First-principles data

crystal	symmetry	theory	Eu spin magnetic moment ms [μ_B]
EuBiW2O9	#62	HSE06+D3	5.88
KEuPSe4	#11	DFT-PBE	6.78